First-principles data

monoclinic SrNb2O6(010)/cubic Ge(110) stack by r2SCAN+rVV10 → work of separation per unit area 0.906 J/m^2, minimum interfacial distance 1.92 angstrom, interface dipole -1.29 eV
La2MnCo3As4 (space group P-4m2, tetragonal) by r²SCAN → formation enthalpy -0.8 eV/atom
Pb2ScTaO6 (space group Pmm2, orthorhombic), Cl_{O} (site 3 of 5), 8.33% Cl-doped by DFT-LDA (remark: doubtful) → net μ_spin per cell 0.000 Bohr magnetons, highest spin moment of any atom 0.000 Bohr magnetons
Ba5Ru2O9I2 (space group R3m, rhombohedral) by r2SCAN+rVV10 → total magnetic moment per atom 0.0 μ_B/atom
Ca2Ag7AuP4 (space group Pm, monoclinic), biaxially strained by -2.4% in the (001) plane by mBEEF → DOS near EF (about ±0.4 eV) 0.167 states/eV per atom
Ce2GeCl2 (space group P-3m1, trigonal), under 2 GPa pressure by rev-vdW-DF2 → calculated bandgap 0.0 eV
RbNaPuF6 (space group P-31c) by HSE → calculated minimum direct energy gap 3.97 eV
NaBS2 (space group R-3c, rhombohedral), CB electrons by HSE06 with spin–orbit coupling → thermoelectric power (TEP) at 600 K with doping of 1e+18 per cubic centimetre -762 μV K⁻¹, thermoelectric power (TEP) at 600 K with doping of 1e+19 per cubic centimetre -563 μV K⁻¹, thermoelectric power (TEP) at 600 K with doping of 1e+20 per cubic centimetre -364 μV K⁻¹, thermoelectric power (TEP) at 600 K with doping of 1e+21 per cubic centimetre -162 μV K⁻¹
MnRh4Al3 (space group I4/mmm, tetragonal) by r²SCAN (remark: metallic, and in good metals electrons carry most of the heat) → Pugh ratio (K/G) 1.80, longitudinal speed of sound 6.50 km s⁻¹, speed of sound (transverse waves) 3.67 km s⁻¹, average sound velocity 4.08 km s⁻¹, ΘD 512 K, κph,min 1.4 W m-1 K-1
ZrTiN (space group Pmmn) by PBEsol+DMFT → maximum long-time d-shell magnetic moment in the paramagnetic phase 0.054 Bohr magnetons, largest instantaneous d-shell magnetic moment 1.464 Bohr magnetons
PtRh/ZrO2 gate stack by r2SCAN with HSE06 band edges (remark: a learned potential made the glass; doubtful) → hole injection barrier 2.962 eV
alpha-BP3N6 by r²SCAN → B 188 GPa
Co3O4 (space group Fd-3m, cubic), at 600 kelvin by r2SCAN+U → frequency ω at which the normalized cumulative κL reaches 50% 108 cm-1, frequency ω at which the normalized cumulative κL reaches 90% 281 cm-1
ordered Cs0.5Rb0.5BCl4 (space group P-3, trigonal) by r2SCAN+rVV10 → in-plane (ab) hole effective mass 6.8 m_e, mh* along c 33 m_e
SrMg3TiN4 (space group I41/a, tetragonal), Mg_{Sr} by DD-RSH-CAM → (0/+) charge transition level above the VBM 0.59 eV, (0/+) charge transition level below the CBM 3.48 eV, (-/0) charge transition level above the VBM 3.70 eV, (-/0) charge transition level below the CBM 0.37 eV, (2-/-) charge transition level above the VBM 3.93 eV, (2-/-) charge transition level below the CBM 0.14 eV
AgGaS2 (space group Pna21, orthorhombic) by r²SCAN → highest electromechanical coupling k² in the thickness-shear mode 2.3 %, highest transverse thin-film piezoelectric coefficient e31,f 0.32 C/m2, (e31,f²/ε)_max 1.3 GPa